r²SCAN+rVV10 predicts that Rb4PaPu3S8 (R-3m) has a protactinium site moment of 1.02 Bohr magnetons and a plutonium site moment of 4.93 Bohr magnetons.
DFT-r2SCAN predicts that U₂CeLi₃S₆ (C2/m) has a cerium site moment of 1.08 Bohr magnetons and a uranium site moment of 2.47 Bohr magnetons.
r²SCAN+U predicts that Pu₃BaRb₄O₁₂ (R3̄) has a plutonium site moment of 1.90 Bohr magnetons.
DFT-r2SCAN gives RuZrCa₂O₆ (P2₁/c) a ruthenium site moment of 1.16 Bohr magnetons.
DFT-r2SCAN predicts that Cr₈MnCu₃Se₁₆ (R3m) has a manganese site moment of 4.07 Bohr magnetons.
DFT-r2SCAN predicts that Ti3NbFe4 (P4/mmm) has a niobium site moment of -0.56 Bohr magnetons.
DFT-r2SCAN gives Fe2Al (Pnma) an aluminum site moment of -0.09 Bohr magnetons.
DFT-r2SCAN gives Pd₁₁V (Cmmm) a vanadium site moment of -0.82 Bohr magnetons.
r²SCAN+U+rVV10 predicts that MnNaCs₂Br₆ (P3̄m1) has a manganese site moment of 4.20 Bohr magnetons and a bromine site moment of -0.06 Bohr magnetons.
r²SCAN+U predicts that MgNiCrO₉P₂ (Pnma) has a nickel site moment of 1.71 Bohr magnetons and a chromium site moment of -1.64 Bohr magnetons.
DFT-r2SCAN gives Ni₂CaSrAs₂ (P3̄m1) a nickel site moment of 0.16 Bohr magnetons.
DFT-r2SCAN gives Nb₄AmNaO₁₂ (I4/mmm) an americium site moment of 5.68 Bohr magnetons.
DFT-r2SCAN gives Cr₂AgS₄ (Fd3̄m) a silver site moment of -0.11 Bohr magnetons, a chromium site moment of 2.72 Bohr magnetons and a sulfur site moment of -0.18 Bohr magnetons.
DFT-r2SCAN gives GaCo₄ (I4/m) a cobalt site moment of 1.78 Bohr magnetons and a gallium site moment of -0.05 Bohr magnetons.
DFT-r2SCAN predicts that Ni₇Co₂Sc₃ (R3̄m) has a cobalt site moment of 1.75 Bohr magnetons.
DFT-r2SCAN predicts that Ni5Au (Cmmm) has a gold site moment of 0.08 Bohr magnetons.